Simulation summary

Q: What does HSE06 give for Cr4F12W in I4/mmm?
A: The calculated band gap is 2.41 eV.

Q: What does HSE06 give for BaNa2O7P2 in R32?
A: The calculated band gap is 5.79 eV.

Q: What does HSE06 give for CeGa2I6In in R3?
A: The calculated band gap is 2.70 eV.

Task: estimate the HSE06 result for EuMo2O8Tl in P4/nnc.
Answer: calculated band gap 2.75 eV

Task: estimate the HSE06 result for NaCuZr2F11 in P-1.
Answer: calculated band gap 5.08 eV

Q: What does r²SCAN give for Pd9Sb2Ta in P4/mmm?
A: The calculated band gap is 0.00 eV.

Task: estimate the r²SCAN result for Ca2MgPt4Si3 in P-4m2.
Answer: calculated band gap 0.00 eV

Task: estimate the r2SCANh result for CaHg8O16Zn7 in C2/m.
Answer: calculated band gap 2.17 eV

Q: What does SOGGA11-X give for antiperovskite OSnSr3 (+3% shear strain between [110] and [001])?
A: The calculated band gap is 1.45 eV.

Q: What does HSE06 give for GaAl4P5 in Cmc21?
A: The calculated band gap is 2.53 eV.

Task: estimate the HSE06 result for Br5PbRbTl2 in Immm.
Answer: calculated band gap 3.09 eV

Q: What does HSE06 give for Bi2La2O7 in Fd-3m?
A: The calculated band gap is 0.00 eV.